First-principles data

When SrRh₆GeAs₃ (P6̄m2) is calculated with r2SCAN meta-GGA, the permittivity at 633 nm (ε1) is 3.8 and the permittivity at 633 nm (ε2) is 22.

We ran r²SCAN+SOC on Cs2NaZnF6 (Fm-3m) (+0.5% biaxial strain in the (111) plane) and found that its volume is 16.6 Å³/atom.